r2SCAN+rVV10 shifted to the HSE06 gap run on monoclinic C₁₀H₈CaCuO₁₁ in C2/c, monoclinic finished: refractive index at 589 nm in a direction 54° from the a axis = 1.56, real part of the refractive index for E ∥ b at 589 nm = 1.71, refractive index (589 nm, 15° from c) = 1.77
r2SCAN+rVV10 shifted to the HSE06 gap run on monoclinic Cs₂Ca₂NpS₆ in C2/m, monoclinic finished: refractive index (589 nm, 6° from c) = 2.62, refractive index at 589 nm in a direction 24° from the a axis = 3.00, 589 nm refractive index along an indicatrix axis inclined at 20° to b = 3.24
r2SCAN shifted to the HSE06 gap run on hexagonal RbNaTeO₄ in P6₃, hexagonal finished: ordinary index no at 589 nm (E ⊥ c) = 1.60, refractive index nc at 589 nm = 1.58
r2SCAN+rVV10 shifted to the HSE06 gap run on monoclinic Li₂PbGeTe₄ in Cm, monoclinic finished: index of refraction at 589 nm for light polarized perpendicular to the ab-plane = 3.83, n (E ∥ a, λ = 589 nm) = 4.04, real part of the refractive index for E ∥ b at 589 nm = 4.33
r2SCAN+rVV10 shifted to the HSE06 gap run on monoclinic Li₃La₂NpSe₆ in C2/m, monoclinic finished: index of refraction at 589 nm for light polarized perpendicular to the ab-plane = 2.55
r2SCAN shifted to the HSE06 gap + spin-orbit coupling run on tetragonal Fr₂YbI₄ in I4/mmm, tetragonal finished: ordinary index no at 589 nm (E ⊥ c) = 1.87, refractive index nc at 589 nm = 1.81
r2SCAN shifted to the HSE06 gap run on Ba2HgB2S6 in C2/m finished: refractive index (589 nm, 12° from c) = 2.37, refractive index at 589 nm in a direction 13° from the a axis = 2.53, real part of the refractive index for E ∥ b at 589 nm = 2.95
r2SCAN+U shifted to the HSE06 gap run on monoclinic CaFeF₅ in C2/c, monoclinic finished: refractive index nc at 589 nm = 1.47, real part of the refractive index for E ∥ b at 589 nm = 1.48, RI (589 nm, ⊥ bc plane) = 1.51
r2SCAN+rVV10 shifted to the HSE06 gap run on tetragonal PbSbSe₂F in P4/nmm, tetragonal finished: ordinary index no at 589 nm (E ⊥ c) = 2.30, refractive index nc at 589 nm = 3.17
r2SCAN shifted to the HSE06 gap run on tetragonal K₂MgB₄N₄H₂₀ in I4₁/a, tetragonal finished: ordinary index no at 589 nm (E ⊥ c) = 1.54, refractive index nc at 589 nm = 1.55
r2SCAN+rVV10 shifted to the HSE06 gap run on monoclinic Ag₂Cd₃Cl₈ in C2/m, monoclinic finished: RI at 589 nm (almost normal to the bc plane) = 1.89, real part of the refractive index for E ∥ b at 589 nm = 1.93, refractive index (589 nm, 7° from c) = 1.93
r2SCAN+rVV10 shifted to the HSE06 gap run on monoclinic C₆I₂F₄ in P2₁/c, monoclinic finished: refractive index at 589 nm in a direction 43° from the a axis = 1.71, real part of the refractive index for E ∥ b at 589 nm = 1.91, refractive index (589 nm, 38° from c) = 2.12